HSE06 run on Mg4TeSe2S (P-4m2), Li on Mg's site, site 2g at 0 0.5 0.15 (remark: further charges may be stable) finished: (0/1-) thermodynamic transition level above the valence band edge = 0.71 eV, (0/1-) thermodynamic transition level below the conduction band edge = 2.15 eV
r²SCAN with HSE06 band edges run on O8 V2 W1 (Cm), H_i (remark: further charges may be stable) finished: (1+/0) thermodynamic transition level above the valence band edge = 2.44 eV, (1+/0) thermodynamic transition level below the conduction band edge = 0.22 eV
HSE06 run on Cd1 Cu2 Se4 Si1 (Pmn2_1), F_Se, Wyck. 4b, frac. coords. 0.23 0.16 0.64 (remark: further charges may be stable) finished: (1+/0) thermodynamic transition level above the valence band edge = 1.55 eV, (1+/0) thermodynamic transition level below the conduction band edge = 0.02 eV
HSE06 run on zincblende gallium antimonide (F-43m), (V_Sb + Ga_Sb) complex (remark: Ga_Sb–v_Sb(0) may not be converged; Ga_Sb–v_Sb can rearrange into a lower defect) finished: (0/1-) thermodynamic transition level above the valence band edge = 0.07 eV, (0/1-) thermodynamic transition level below the conduction band edge = 0.68 eV
HSE06 run on As1 In1 Te1 Zn1 (R3m), N_Te finished: (0/1-) thermodynamic transition level above the valence band edge = 0.04 eV, (0/1-) thermodynamic transition level below the conduction band edge = 0.98 eV
HSE06 run on amorphous Al25Si12.5O62.5 (at.%), N_i, avg. over sites (remark: this method failed its lab check; a learned potential made the glass; HSE06 spreads holes too much in silica) finished: (0/2-) thermodynamic transition level above the valence band edge = 3.17 eV, (0/2-) thermodynamic transition level below the conduction band edge = 2.56 eV
HSE06 run on amorphous Ga40O60 (at.%), V_Ga, avg. over sites (remark: this method failed its lab check; a learned potential made the glass) finished: (1-/2-) thermodynamic transition level above the valence band edge = 2.42 eV, (1-/2-) thermodynamic transition level below the conduction band edge = 1.33 eV, (2-/3-) thermodynamic transition level above the valence band edge = 1.93 eV, (2-/3-) thermodynamic transition level below the conduction band edge = 1.82 eV, (1-/3-) thermodynamic transition level above the valence band edge = 2.17 eV, (1-/3-) thermodynamic transition level below the conduction band edge = 1.58 eV
HSE06 run on Al2 As3 Ga1 (Cc), V_Ga finished: (1-/2-) thermodynamic transition level above the valence band edge = 0.97 eV, (1-/2-) thermodynamic transition level below the conduction band edge = 1.11 eV, (2-/3-) thermodynamic transition level above the valence band edge = 1.28 eV, (2-/3-) thermodynamic transition level below the conduction band edge = 0.79 eV
r²SCAN with HSE06 band edges run on MgZn2Se3 (Cc), Se vacancy, site 4a at 0.39 0.08 0.13 (remark: further charges may be stable) finished: (2+/0) thermodynamic transition level above the valence band edge = 1.59 eV, (2+/0) thermodynamic transition level below the conduction band edge = 1.19 eV, (0/2-) thermodynamic transition level above the valence band edge = 2.67 eV, (0/2-) thermodynamic transition level below the conduction band edge = 0.12 eV
r²SCAN+rVV10 with HSE06 band edges run on Mg4Te3S (Pmn21), interstitial H finished: (1+/1-) thermodynamic transition level above the valence band edge = 1.43 eV, (1+/1-) thermodynamic transition level below the conduction band edge = 1.91 eV
r²SCAN with HSE06 band edges run on tetragonal yttrium fluorosulfide, V_F finished: (1+/0) thermodynamic transition level above the valence band edge = 2.26 eV, (1+/0) thermodynamic transition level below the conduction band edge = 0.02 eV
HSE06 run on N3 W1 Y1 (C2/c), V_W (remark: further charges may be stable) finished: (1-/2-) thermodynamic transition level above the valence band edge = 2.94 eV, (1-/2-) thermodynamic transition level below the conduction band edge = 0.44 eV
HSE06 run on Cd1 Cu2 Ge1 Se2 Te2 (Fmm2), H_i finished: (1+/0) thermodynamic transition level above the valence band edge = 0.59 eV, (1+/0) thermodynamic transition level below the conduction band edge = 0.02 eV
r²SCAN with HSE06 band edges run on Tb3CuSiSe7 (P63), Cu on Tb's site (remark: 4f levels left out) finished: (1-/2-) thermodynamic transition level above the valence band edge = 1.05 eV, (1-/2-) thermodynamic transition level below the conduction band edge = 1.31 eV
HSE06 run on Sc2TeO6 (P42/mnm), Te on Sc's site finished: (3+/1+) thermodynamic transition level above the valence band edge = 1.68 eV, (3+/1+) thermodynamic transition level below the conduction band edge = 2.66 eV
DD-RSH-CAM run on M'-LuTaO4 (P2/c), W on Ta's site finished: (1+/0) thermodynamic transition level above the valence band edge = 4.19 eV, (1+/0) thermodynamic transition level below the conduction band edge = 2.76 eV, (0/1-) thermodynamic transition level above the valence band edge = 5.16 eV, (0/1-) thermodynamic transition level below the conduction band edge = 1.80 eV
r²SCAN+rVV10 with HSE06 band edges run on Cd1 Mg2 Te3 (Cc), F_Te, 4a (0.37, 0.09, 0.12) finished: (1+/1-) thermodynamic transition level above the valence band edge = 1.61 eV, (1+/1-) thermodynamic transition level below the conduction band edge = 1.09 eV
r²SCAN+rVV10 with HSE06 band edges run on AgVO3·H2O (Pnma), Mo_V finished: (0/1-) thermodynamic transition level above the valence band edge = 2.84 eV
r²SCAN with HSE06 band edges run on double perovskite Sr2InTaO6, V_O, at (0.33, 0.23, 0.04) on a 4e lattice site (remark: further charges may be stable) finished: (2+/1+) thermodynamic transition level above the valence band edge = 3.15 eV, (2+/1+) thermodynamic transition level below the conduction band edge = 2.70 eV, (1+/0) thermodynamic transition level above the valence band edge = 3.23 eV, (1+/0) thermodynamic transition level below the conduction band edge = 2.62 eV
r²SCAN+rVV10 with HSE06 band edges run on chalcopyrite ZnSiSb2, Al_Si finished: (0/1-) thermodynamic transition level above the valence band edge = 0.01 eV, (0/1-) thermodynamic transition level below the conduction band edge = 1.16 eV
HSE06 run on zincblende gallium nitride, N_i finished: (2+/1+) thermodynamic transition level above the valence band edge = 0.28 eV, (2+/1+) thermodynamic transition level below the conduction band edge = 2.72 eV, (1+/0) thermodynamic transition level above the valence band edge = 2.37 eV, (1+/0) thermodynamic transition level below the conduction band edge = 0.63 eV, (0/1-) thermodynamic transition level above the valence band edge = 2.65 eV, (0/1-) thermodynamic transition level below the conduction band edge = 0.35 eV
r²SCAN with HSE06 band edges run on yttrium oxyfluoride (Pnma), S_F (remark: further charges may be stable) finished: (3+/1+) thermodynamic transition level above the valence band edge = 1.35 eV, (3+/1+) thermodynamic transition level below the conduction band edge = 5.31 eV, (1+/1-) thermodynamic transition level above the valence band edge = 2.19 eV, (1+/1-) thermodynamic transition level below the conduction band edge = 4.47 eV
HSE06 run on O6 Pb1 Ti2 (C2/m), Al_Pb finished: (3+/1-) thermodynamic transition level above the valence band edge = 1.53 eV, (3+/1-) thermodynamic transition level below the conduction band edge = 0.70 eV
DD-RSH-CAM run on CaMg2Bi2 (P-3m1), Al on Mg's site (remark: further charges may be stable) finished: (1+/1-) thermodynamic transition level above the valence band edge = 0.93 eV, (1+/1-) thermodynamic transition level below the conduction band edge = 0.27 eV